Calculated properties

crystal & space group & theory & computed conduction band minimum relative to the small hole polaron level, with any spin-orbit correction to E_g [eV] \\
\hline
KNa3Sn4O4F12 & Pmc21 & derived from HSE06, and from the study of self-trapping (r²SCAN, with the carrier's self-interaction removed), with any spin-orbit correction & 1.60 \\